DFT results

We ran DFT (r2SCAN) on CuAl2-type FeGe2 and found that its ρλ is 45.9 10⁻¹⁶ Ω m², its ρλ along the best axis is 44.7 10⁻¹⁶ Ω m², its worst-axis ρλ product is 46.6 10⁻¹⁶ Ω m² and its transport spin polarization (negative if minority spins dominate) is 0.00 %.

We ran DFT (r2SCAN) on LaFe2Si (space group #160) and found that its volume per atom is 19 A^3/atom.

We ran r²SCAN+U on the (010) surface of YMn2O5 (space group Pbam) (ending in 2 O over Y) and found that its μ_loc (topmost Mn atoms) is 3.66 μ_B.

We ran hybrid DFT (HSE06) on Na2HgSiTe4 (space group #121) and found that its computed minimum direct band gap is 0.99 eV.

We ran DFT (r2SCAN) on a (100)-oriented Ba2Au2Sn surface (space group #71) (slab thickness = 9.5 Å) and found that its work function φ is 2.7 eV.

When hole carriers in CrB-type VB is calculated with r²SCAN with spin–orbit coupling (remark: The undoped crystal's own electrons and holes change the coefficient by 10 μV/K or more up to 10²¹ per cm³ at 300 K, up to 10²¹ at 600 K and up to 10²¹ at 900 K, and the second set's often at heavier doping and lower temperature too. Those values, of which some even have their sign reversed, hang on the overlap, and on giving electrons and holes the same relaxation time. r2SCAN can close a real gap. HSE06 gives these bands no gap), the Seebeck coefficient at 600 K and a carrier concentration of 1e+18 cm⁻³ is -31 uV/K, the Seebeck coefficient at 600 K and a carrier concentration of 1e+19 cm⁻³ is -31 uV/K, the Seebeck coefficient at 600 K and a carrier concentration of 1e+20 cm⁻³ is -32 uV/K and the Seebeck coefficient at 600 K and a carrier concentration of 1e+21 cm⁻³ is -33 uV/K.

When HfTi2Co4As4 (space group Pm) is calculated with DFT (r2SCAN), the magnetization M is 0.0 Bohr magnetons per atom.

We ran r²SCAN+U on denningite-type CuMnTe4O10 and found that its elastic shear modulus is 29 GPa and its modulus of elasticity is 75 GPa.